First-principles data

r2SCAN with HSE06 band edges run on amorphous Al₂O₃–CuMo interface (remark: a learned potential made the glass; doubtful) finished: hole Schottky barrier = 4.42 eV
r2SCAN+rVV10 with HSE06 band edges run on monolayer BiOI on a TaN(100) electrode (remark: this method failed a lab check: a barrier's change between two contacts, against spectra) finished: hole Schottky barrier = 2.852 eV
r2SCAN with HSE06 band edges run on amorphous HfO₂–HfIr interface (remark: a learned potential made the glass; doubtful) finished: hole Schottky barrier = 4.075 eV
r2SCAN with HSE06 band edges run on amorphous ZrO₂–crystalline Ta₃ZrC₄ interface, interfacial oxygen 7 nm⁻² (remark: a learned potential made the glass; doubtful) finished: hole Schottky barrier = 4.11 eV
r2SCAN with HSE06 band edges run on PbSc on amorphous Al2O3 (remark: a learned potential made the glass; doubtful) finished: hole Schottky barrier = 4.78 eV
r2SCAN with HSE06 band edges run on largely disordered RuZr on amorphous HfSiO4 with 2 O/nm² between them (remark: a learned potential made the glass; doubtful) finished: hole Schottky barrier = 4.47 eV
r2SCAN with HSE06 band edges run on crystalline NbWC2 on amorphous ZrO2 with 2 O/nm² between them (remark: a learned potential made the glass; doubtful) finished: hole Schottky barrier = 3.028 eV
r2SCAN with HSE06 band edges run on LuNi on amorphous HfO2 (remark: a learned potential made the glass; doubtful) finished: hole Schottky barrier = 4.363 eV
r2SCAN with HSE06 band edges run on amorphous ZrO₂–largely disordered CrSr interface, interfacial oxygen 2 nm⁻² (remark: a learned potential made the glass; doubtful) finished: hole Schottky barrier = 4.416 eV
r2SCAN with hybrid band edges run on film of amorphous InYO₃ on GaN (remark: a learned potential made the glass) finished: valence band discontinuity ΔEv (positive if higher in the semiconductor) = 1.525 eV
r2SCAN with HSE06 band edges run on amorphous ZrO₂–Tc interface (remark: a learned potential made the glass; doubtful) finished: hole Schottky barrier = 3.66 eV
r2SCAN with HSE06 band edges run on amorphous ZrO₂–Sb₃Ta interface (remark: a learned potential made the glass; doubtful) finished: hole Schottky barrier = 3.37 eV
r2SCAN with HSE06 band edges run on amorphous HfO₂–crystalline Hf₃ZrN₄ interface, interfacial oxygen 4.5 nm⁻² (remark: a learned potential made the glass; doubtful) finished: hole Schottky barrier = 4.104 eV
r2SCAN+rVV10 with HSE06 band edges run on monolayer Bi₂Se₃ on a WSi₂(110) electrode (remark: the sheet didn't stay whole; this method failed a lab check: a barrier's change between two contacts, against spectra) finished: hole Schottky barrier = 1.597 eV
r2SCAN with hybrid band edges run on film of amorphous Sc₀.₇Al₀.₃O₀.₉₁N₀.₃₉ on GaN (remark: a learned potential made the glass) finished: valence band discontinuity ΔEv (positive if higher in the semiconductor) = -0.052 eV
r2SCAN with HSE06 band edges run on amorphous Al₂O₃–Co₃Zr interface (remark: a learned potential made the glass; doubtful) finished: hole Schottky barrier = 4.476 eV
r2SCAN with hybrid band edges run on film of amorphous Zn₀.₉Hf₀.₁O₁.₁ on 4H-SiC (remark: a learned potential made the glass) finished: valence band discontinuity ΔEv (positive if higher in the semiconductor) = 1.778 eV
r2SCAN with HSE06 band edges run on amorphous ZrO₂–Zn₃Sn interface (remark: a learned potential made the glass; doubtful) finished: hole Schottky barrier = 3.775 eV
r2SCAN+rVV10 with HSE06 band edges run on P6/mmm TaB2(0001) on Pbcn BiVO4(010) (remark: this method failed a lab check: a barrier's change between two metals on one substrate) finished: hole Schottky barrier = 3.22 eV
r2SCAN with HSE06 band edges run on amorphous ZrO₂–largely disordered Pt₃Sr interface, interfacial oxygen 7 nm⁻² (remark: a learned potential made the glass; doubtful) finished: hole Schottky barrier = 2.573 eV
r2SCAN with hybrid band edges run on film of amorphous Ti₀.₇Nb₀.₃O₂.₁₅ on GaN (remark: a learned potential made the glass) finished: valence band discontinuity ΔEv (positive if higher in the semiconductor) = 1.139 eV
r2SCAN with HSE06 band edges run on crystalline HfTiC2 on amorphous HfO2 with 7 O/nm² between them (remark: a learned potential made the glass; doubtful) finished: hole Schottky barrier = 4.141 eV
r2SCAN+rVV10 with HSE06 band edges run on Fm-3m Pt(110) on P21/m Bi2In4S9(001) (remark: this method failed a lab check: a barrier's change between two metals on one substrate) finished: hole Schottky barrier = 1.46 eV
r2SCAN with HSE06 band edges run on amorphous HfO₂–crystalline Ru₃Zn interface (remark: a learned potential made the glass; doubtful) finished: hole Schottky barrier = 3.421 eV
r2SCAN with hybrid band edges run on amorphous Si0.6In0.4O1.8 on 4H-SiC (remark: a learned potential made the glass) finished: valence band discontinuity ΔEv (positive if higher in the semiconductor) = 3.191 eV
r2SCAN with HSE06 band edges run on Pt3Ba on amorphous HfO2 (remark: a learned potential made the glass; doubtful) finished: hole Schottky barrier = 3.80 eV
r2SCAN with HSE06 band edges run on amorphous ZrO₂–Be₃Ti interface (remark: a learned potential made the glass; doubtful) finished: hole Schottky barrier = 4.07 eV
r2SCAN with HSE06 band edges run on ScNiGa2 on F-terminated diamond(001) (remark: this method failed its lab check) finished: hole Schottky barrier = 4.61 eV
r2SCAN with hybrid band edges run on film of amorphous Zr₀.₆Ba₀.₄O₁.₆ on 4H-SiC (remark: a learned potential made the glass) finished: valence band discontinuity ΔEv (positive if higher in the semiconductor) = 2.03 eV
r2SCAN with HSE06 band edges run on amorphous HfO₂–largely disordered Al₃Lu interface, interfacial oxygen 4.5 nm⁻² (remark: a learned potential made the glass; doubtful) finished: hole Schottky barrier = 4.543 eV
r2SCAN with hybrid band edges run on film of amorphous B₀.₈La₀.₂O₁.₅ on 4H-SiC (remark: a learned potential made the glass) finished: valence band discontinuity ΔEv (positive if higher in the semiconductor) = 2.427 eV
r2SCAN with HSE06 band edges run on amorphous Al₂O₃–largely disordered LuNi interface (remark: a learned potential made the glass; doubtful) finished: hole Schottky barrier = 5.302 eV